DFT results

ClBr in P21/c
functional: r2SCAN+D3(BJ)
Br-site bond distance averaged over the first neighbor shell: 2.179 Å